Simulation summary

With r2SCAN shifted to the HSE06 gap, we obtain for La2CuPtO6 in C2/m a direct optical absorption onset E_onset at 1 μm⁻¹ of 2.96 eV, a calculated blueshift of the absorption onset from the bandgap of 0.13 eV, a direct optical absorption onset E_onset at 10 μm⁻¹ of 3.06 eV, an absorption coefficient at 589 nm from direct transitions of 0.00 per μm and a η_max of an ideal 0.5 μm thick solar cell (direct transitions only) of 4.8 %.

Calculations on Cs5Am2S4ICl8 in Immm with r2SCAN+rVV10 yield a zz component of the S electric-field-gradient tensor in its principal axis system of 18.3 ×10²¹ V/m², a sulfur electric field gradient (EFG) asymmetry parameter of 0.10, an absolute value of the nuclear quadrupole coupling constant of sulfur of 30.7 MHz, a highest zero-field quadrupole resonance frequency of the S nuclei of 15.4 MHz, a zz component of the I electric-field-gradient tensor in its principal axis system of -2.31 ×10²¹ V/m² and an iodine electric field gradient (EFG) asymmetry parameter of 0.99.

With r2SCAN+U, we obtain for NiWO4 in P21/c a VB1–VB2 splitting in the spin channel of the VBM of 0.29 eV.

Calculations on the (001) face of Hf2Ni3Si4 in Cmce (Ni termination above Si) with r2SCAN yield a work function Φ of 4.35 eV.